Si5GeSb8 (Pm)
functional: PET-OMat-S (machine-learned potential)
volume of the conventional unit cell: 463.8 Å³
number of formula units Z: 1
volume per atom: 33.13 Å³